Compound	Symmetry	Theory	Result
NbRuSi	Ima2	PBEsol+DMFT at 600 K with a fixed double counting	magnetic ions' share of the states at the poorer edge of the gap by DMFT, taken as 0 if there is no gap or a wide band sets it 0.00 %
MgAlGaSnAs4	No. 82	N12	lowest optical phonon at the zone centre (negative if imaginary) 73.44 cm⁻¹